Calculated properties

MgTlBi in F-43m
functional: WC
cell volume V: 360.6 Å³
number of atoms in the cell: 12